Calculations on Zr₆AuAl (P4/mmm) with DFT-r2SCAN yield a width of the energy range where the principal components of Re ε differ in sign of 0.00 eV and an average imaginary part of the interband relative permittivity (800–2500 nm) of 51.

With DFT-r2SCAN, we obtain for Mg₅Sn₄Bi (P4/mmm) a width of the energy range where the principal components of Re ε differ in sign of 0.00 eV and an average imaginary part of the interband relative permittivity (800–2500 nm) of 16.

With r2SCAN+rVV10, we obtain for MgSn2Sb2 (Cmc21) a width of the energy range where the principal components of Re ε differ in sign of 0.00 eV and an average imaginary part of the interband relative permittivity (800–2500 nm) of 61.

Calculations on Sr₂Ca₄As₃F₂ (I4/mmm) with DFT-r2SCAN yield a width of the energy range where the principal components of Re ε differ in sign of 0.25 eV and an average imaginary part of the interband relative permittivity (800–2500 nm) of 3.2.

Calculations on Sr₃Zn₂In₄ (C2/m) with DFT-r2SCAN yield a width of the energy range where the principal components of Re ε differ in sign of 0.00 eV and an average imaginary part of the interband relative permittivity (800–2500 nm) of 30.

With DFT-r2SCAN, we obtain for Ca3Mg3In2 (P-62m) a width of the energy range where the principal components of Re ε differ in sign of 0.00 eV and an average imaginary part of the interband relative permittivity (800–2500 nm) of 39.

With DFT-r2SCAN, we obtain for Nb₅Mo₄Zn (P4/mmm) a width of the energy range where the principal components of Re ε differ in sign of 0.00 eV and an average imaginary part of the interband relative permittivity (800–2500 nm) of 58.

Calculations on Y₃As₂Se (Immm) with DFT-r2SCAN yield a width of the energy range where the principal components of Re ε differ in sign of 0.00 eV and an average imaginary part of the interband relative permittivity (800–2500 nm) of 0.50.

Calculations on La2Ni4ZnGe3 (P-4m2) with DFT-r2SCAN yield a width of the energy range where the principal components of Re ε differ in sign of 0.00 eV and an average imaginary part of the interband relative permittivity (800–2500 nm) of 31.

With DFT-r2SCAN, we obtain for Y₃Al₁₁ (Immm) a width of the energy range where the principal components of Re ε differ in sign of 0.00 eV and an average imaginary part of the interband relative permittivity (800–2500 nm) of 58.

Calculations on Sc₄IrAg₃ (P4/mmm) with DFT-r2SCAN yield a width of the energy range where the principal components of Re ε differ in sign of 0.00 eV and an average imaginary part of the interband relative permittivity (800–2500 nm) of 15.

Calculations on HfPtAl₂ (Cmcm) with DFT-r2SCAN yield a width of the energy range where the principal components of Re ε differ in sign of 0.00 eV and an average imaginary part of the interband relative permittivity (800–2500 nm) of 25.

Calculations on Ca₃LaRh (C2/m) with DFT-r2SCAN yield a width of the energy range where the principal components of Re ε differ in sign of 0.00 eV and an average imaginary part of the interband relative permittivity (800–2500 nm) of 32.

With DFT-r2SCAN, we obtain for YNiPd₂Ga₄ (R3̄m) a width of the energy range where the principal components of Re ε differ in sign of 0.00 eV and an average imaginary part of the interband relative permittivity (800–2500 nm) of 32.

With DFT-r2SCAN, we obtain for Fe₅Si (Cmmm) a width of the energy range where the principal components of Re ε differ in sign of 0.00 eV and an average imaginary part of the interband relative permittivity (800–2500 nm) of 39.

With DFT-r2SCAN, we obtain for Ca₂Ir₃Ga (R3̄m) a width of the energy range where the principal components of Re ε differ in sign of 0.00 eV and an average imaginary part of the interband relative permittivity (800–2500 nm) of 48.